Simulation summary

Within HSE06, ZrAuIn (space group P63mc) is found to have a density of states within about 0.2 eV of the Fermi level of 0.206 states/eV per atom.